Computed values

Crystal, Space group, Method, Result
zinc-blende AlSb, -, PBE, unit cell volume (Z = 4) 242.0 Å³
NiAs-type NbS, -, HSE06, unit cell volume 61.03 Å³; number of formula units Z 2
CsRh2P2, I4/mmm, r²SCAN+rVV10, unit cell volume (Z = 2) 218.6 Å³; volume per atom 21.86 Å³
In4Ga2As3Sb3, P3m1, r2SCAN, unit cell volume (12 atoms) 359.9 Å³
TlHf2C MAX phase, -, PBEsol, unit cell volume (8 atoms) 138.9 Å³; volume per atom 17.37 Å³
tetragonal ZrOS, P4/nmm, r2SCAN, unit cell volume 82.66 Å³; number of atoms in the cell 6; volume per atom 13.78 Å³
Zn5TeSe4, I-4, r²SCAN+rVV10, unit cell volume 469.6 Å³; number of atoms in the cell 20; volume per atom 23.48 Å³
CuRhIrSi, F-43m, PBEsol, unit cell volume (Z = 4) 199.7 Å³
Bi2Na2SO3, Imm2, MACE-MPA-0 (machine-learned potential), unit cell volume 322.0 Å³; number of atoms in the cell 16
AlTa2, I4/mcm, r2SCAN, unit cell volume (12 atoms) 205.0 Å³
CsCl-type AlRh, -, vdW-DF-cx, unit cell volume 26.44 Å³; number of formula units Z 1
Sr2La2O5, Cmce, r2SCAN, unit cell volume 574.2 Å³; number of atoms in the cell 36